Ag2NiGa2Te5 (Cm) / HSE (remark: the magnetic order is undecided) / net moment 1.61 μB/formula unit
Fe₃Co₂Ni (Cmmm) / GGA-PBEsol (remark: another spin order may be lower) / net moment 12.04 μB/formula unit
LiLaTe₂ (P3m1) / r²SCAN / net moment 0.00 μB/formula unit
Y₃Fe₂Mg (P4/mmm) / HSE (remark: doubtful: it relaxed to a cell whose proportions differ from the given one's by over 8%; another spin order may be lower) / net moment 5.55 μB/formula unit
CaMnBi₂ (P4/nmm) / GGA-PBE (remark: not the ground state) / net moment 3.58 μB/formula unit
thorium monoselenide (P4/nmm) / r2SCAN+rVV10 / net moment 0.00 μB/formula unit
RhTeBr (Pmmn) / r2SCAN+rVV10 / net moment 0.00 μB/formula unit
calcium gallate (P2₁/m) / r²SCAN / net moment 0.00 μB/formula unit
PdTl5Pb2 (I4/m) / r²SCAN / net moment 0.00 μB/formula unit
CeAuPb (P6₃/mmc) / r²SCAN / net moment 0.00 μB/formula unit
MgInAsSe (P3m1) / HSE / net moment 0.00 μB/formula unit
Mg₂Mn₂SSeTe₂ (P4mm) / rev-vdW-DF2 (remark: not the ground state) / net moment 9.53 μB/formula unit
Co₃Cu (Pm3̄m) / GGA-PBE / net moment 5.17 μB/formula unit
CaF2-type cobalt disilicide / r²SCAN / net moment 0.00 μB/formula unit
Ca₄Ti₄O₁₁ (Pm) / r²SCAN / net moment 2.00 μB/formula unit
TiSnB₂O₃N₂ (P312) / r²SCAN / net moment 0.00 μB/formula unit
TiFeSi2 (Fm-3m) / OFR2 (remark: another spin order may be lower) / net moment 2.27 μB/formula unit
SmCrC₂ (Amm2) / r²SCAN (remark: 4f moments left out) / net moment 0.00 μB/formula unit
TbNi₂Ge₂ (I4/mmm) / r²SCAN (remark: 4f moments left out) / net moment 0.00 μB/formula unit
Li₄Be₂GeSi (P6̄m2) / r²SCAN / net moment 0.00 μB/formula unit
rutile vanadium dioxide / GGA-PBEsol / net moment 1.00 μB/formula unit
Pb₅Bi₂O₈ (P1) / r2SCAN+rVV10 / net moment 0.00 μB/formula unit
Fe5Co2 (C2/m) / r²SCAN / net moment 17.13 μB/formula unit
RbBiF4 (P4/mmm) / GGA-PBE / net moment 0.00 μB/formula unit
RuFeO₃ (Amm2) / HSE (remark: not the ground state; doubtful) / net moment 4.0 μB/formula unit
ZnBeS2 (I-42d) / r²SCAN / net moment 0.00 μB/formula unit
RbNdO₂ (R3̄m) / PBEsol+SOC (remark: other calculations of this phase find no net moment) / net moment 3.0 μB/formula unit
Mg3Cu5O8 (Pm) / GGA-PBEsol (remark: another spin order may be lower) / net moment 2.17 μB/formula unit
Sc₂Co₃Si (R3̄m) / r²SCAN / net moment 2.6 μB/formula unit
Ti₂PbC (P6₃/mmc) / r2SCAN+rVV10 / net moment 0.00 μB/formula unit
KCaSb (F-43m) / r²SCAN / net moment 0.00 μB/formula unit
Sr₆CuZn (Amm2) / r²SCAN / net moment 0.04 μB/formula unit